DFT results

triclinic Ba₄(Se₂)(HF₂)₂F₄ in P1̄, No. 2 by r2SCAN+rVV10 -> volume of the conventional unit cell (Z = 1) 303.5 Å³
monoclinic SrCdP₄O₁₂ in P2₁/c, No. 14 by r2SCAN -> volume of the conventional unit cell (72 atoms) 954.0 Å³
orthorhombic TlPSe₂S in Cmmm, No. 65 by r2SCAN+rVV10 -> volume of the conventional unit cell (Z = 4) 562.4 Å³
SrTa2O6 in P4/mmm by LDA -> volume of the conventional unit cell 120.0 Å³, number of atoms in the cell 9
orthorhombic InAl₂B₂Sb₄As in Imm2, No. 44 by PBEsol -> volume of the conventional unit cell (Z = 2) 479.1 Å³, volume per atom 23.96 Å³
orthorhombic Fe₃CoNi₂B₆ in Amm2, No. 38 by MACE-MPA-0 (machine-learned potential) -> volume of the conventional unit cell (24 atoms) 187.6 Å³
NaTlCl2 in Cmcm by r2SCAN+rVV10 -> volume of the conventional unit cell (Z = 4) 419.4 Å³
trigonal CuPdAu₇ in P3̄1c, No. 163 by PBEsol -> volume of the conventional unit cell (Z = 2) 295.9 Å³
trigonal SrScPt₂Ga₂ in P3̄m1, No. 164 by SCAN+rVV10 -> volume of the conventional unit cell (6 atoms) 120.5 Å³
triclinic CdGa₂Se₄ in P1, No. 1 by PBEsol -> volume of the conventional unit cell (Z = 2) 350.8 Å³
Co6Fe3Al2In in Immm by r2SCAN -> volume of the conventional unit cell 286.0 Å³, number of atoms in the cell 24
tetragonal CdHg₄S₅ in I4̄, No. 82 by PET-OMAD-S (machine-learned potential) -> volume of the conventional unit cell 504.0 Å³, number of atoms in the cell 20, volume per atom 25.20 Å³
triclinic CdGaAlSe₃Te in P1, No. 1 by vdW-DF3-opt2 -> volume of the conventional unit cell 191.5 Å³, number of formula units Z 1
tetragonal CsK₂ZnH₅ in I4/mcm, No. 140 by r2SCAN -> volume of the conventional unit cell 690.5 Å³, number of formula units Z 4
cubic Ni₂AuSn in F4̄3m, No. 216 by MACE-MPA-0 (machine-learned potential) -> volume of the conventional unit cell (Z = 4) 244.1 Å³, volume per atom 15.26 Å³
hexagonal ZnMoN₂ in P6₃mc, No. 186 by r2SCAN -> volume of the conventional unit cell 84.00 Å³, number of formula units Z 2